First-principles data

Formula & Symmetry & System & Method & Remark & Result \\
\hline
LaMn4Ga8 & I4/mmm & - & DFT (r2SCAN) & - & La-5d N(E$_{F}$) per eV per La atom 0.50; La-4f N(E$_{F}$) per eV per La atom 0.092; Mn-3d N(E$_{F}$) per eV per Mn atom 0.69; Ga-4s N(E$_{F}$) per eV per Ga atom 0.049; Ga-4p N(E$_{F}$) per eV per Ga atom 0.20 \\
IrSbS & Pca21 & - & DFT (r2SCAN) & signs depend on the cell's orientation & second harmonic generation (SHG) coefficient d$_{32}$ -24.9 pm/V; second harmonic generation (SHG) coefficient d$_{31}$ -5.68 pm/V; second harmonic generation (SHG) coefficient d$_{33}$ -0.29 pm/V \\
CsGaH4 & Pnma & - & DFT (r2SCAN) & - & average on-site harmonic force constant for cesium 24 N/m; average on-site harmonic force constant for gallium 277 N/m; average on-site harmonic force constant for hydrogen 80 N/m \\
TiGeMoO6 & P-31c & at 600 K & r2SCAN+U & - & Λ$_{median}$ of heat-carrying phonons 12 nm; median phonon group velocity (heat-carrying modes) 3.9 km/s; median lifetime of heat-carrying phonons 2.8 ps \\
monolayer WSSe (S side down)/Ru(10-10) interface & - & - & r2SCAN+rVV10 & - & work of adhesion W$_{adh}$ for rigid separation 1.48 J m⁻²; sheet-to-surface distance 2.15 Å; work function Φ of the contact 4.84 eV; change in vacuum level upon adsorption of the 2D material -0.860 eV \\
Na3AgNp2Te6 & C2/m & - & r2SCAN+rVV10 & - & average Bader charge of Na 0.85 e; average Bader charge of Ag 0.31 e; average Bader charge of Np 1.72 e; average Bader charge of Te -1.05 e \\
Mg-Zr-Ni compound MgZr$_{2}$Ni$_{9}$ & P4/mmm & - & DFT (r2SCAN) & - & imaginary part of the interband dielectric function at 0.5 eV 28; imaginary part of the interband dielectric function at 0.75 eV 17; imaginary part of the interband dielectric function at 1 eV 25; imaginary part of the interband dielectric function at 1.25 eV 34; imaginary part of the interband dielectric function at 1.5 eV 52; imaginary part of the interband dielectric function at 2 eV 37 \\
RbSbTe$_{2}$ & R-3m & - & DFT-PBEsol & - & calculated E$_{g}$ 0.69 eV \\
titanium zirconium tin sulfide TiZrSnS$_{6}$ & R-3 & ordered, space group R-3, 100% unlike pairs & vdW-DF & doubtful: it includes the strain energy of another functional's geometry & energy per atom referenced to the R3 atomic arrangement 0.183 meV per atom \\
B3N2P & I-4m2 & - & DFT-PBEsol & - & elastic Debye temperature θ$_{D}$ 1450 K \\
SrAl$_{2}$(P$_{2}$O$_{7}$)$_{2}$ & P-1 & T = 300 K & DFT (r2SCAN) & - & ω at 50% κ$_{ph}$ accumulation 111 1/cm; ω at 90% κ$_{ph}$ accumulation 399 1/cm \\
HfTi$_{2}$Ni$_{3}$PdAs$_{4}$ & Pm & T = 300 K & DFT (r2SCAN) & - & ω at 50% κ$_{ph}$ accumulation 46 1/cm; ω at 90% κ$_{ph}$ accumulation 93 1/cm \\
lead tin mercury sulfide Pb$_{2}$Sn$_{2}$HgS$_{5}$ & Cm & (001) plane strained biaxially by +0.5% & DFT-PBEsol & - & CBM effective mass 0.26 m_e \\
lanthanum bismuth manganese oxide LaBiMn$_{2}$O$_{6}$ & Pmc2$_{1}$ & - & hybrid DFT (HSE06) & - & magnitude of the largest Mn magnetic moment within atomic spheres 3.35 μB \\
P4/nmm LaOBr(001)/Pnnm RuP$_{2}$(101) & - & - & r2SCAN+rVV10 & - & work of separation 0.50 J m⁻²; shortest interatomic distance across the interface 2.69 Å; interface dipole barrier -0.22 eV \\
KGd(SO$_{4}$)$_{2}$ & P-1 & - & DFT (r2SCAN) & - & effective mass of holes at 2° to the b-axis 3.2 m_e; hole effective mass along a direction 9° from [101] 23 m_e \\